DFT results

TiCuAg3Al [Amm2] | EAM (force field) | unit cell volume (12 atoms) 201.6 Å³
Cd2Zn2TeS3 [Cm] | SevenNet-0 (machine-learned potential) | volume of the conventional unit cell 403.3 Å³ | number of formula units Z 2
ZrRu6Si6 [P6/mmm] | MACE-MPA-0 (machine-learned potential) | unit-cell volume 187.5 Å³ | number of atoms in the cell 13
TiTa4Si2Sb [I4/mcm] | r2SCAN meta-GGA | unit-cell volume 530.9 Å³ | number of formula units Z 4